{"compound": "Li6BP(PO4)2", "space_group": "Pm", "method": "DFT (r2SCAN)", "calculated Kane energy of the transition across the least direct gap [eV]": 3.52}
{"compound": "orthorhombic LaCrOS2", "space_group": "Pnma", "method": "DFT (r2SCAN)", "calculated Kane energy of the transition across the least direct gap [eV]": 0.00}